Simulation summary

Crystal, Space group, Theory, Interband ε2 averaged over 800–2500 nm
orthorhombic NaLi₂In₆, Immm, r2SCAN, 22
Sc8P3Te3Se, R-3m, r2SCAN, 14
ScIr6Ga5, Immm, r2SCAN, 28
AgAu6Zn6, P6/mmm, r2SCAN, 44